Simulation summary

ordered Ta0.5Nb0.5As (space group No. 7) by r2SCAN => unit-cell volume 139.8 Å³, number of atoms in the cell 8
ThCo (space group Cmcm) by PBE => unit-cell volume (8 atoms) 165.7 Å³, volume per atom 20.71 Å³